Calculated properties

HSE06 hybrid DFT predicts that Ni on Bi's site in SrBi2O4 in C2/m (site 4i at 0.42 0 0.73) has a zero-phonon line (ZPL) for electron capture at q = 0 of 2.18 eV, a relaxation energy for electron capture in charge state 0 of 1.31 eV, an average phonon energy ⟨ħω⟩ for electron trapping at a defect of charge 0 of 64 meV, a lower-bound Huang-Rhys factor for capture of an electron by the defect with charge 0 of 20.5, a classical electron capture barrier ΔE_b (initial charge 0) of 0.15 eV and a peak emission energy E_em for electron capture at charge 0 (if radiative) of 0.87 eV.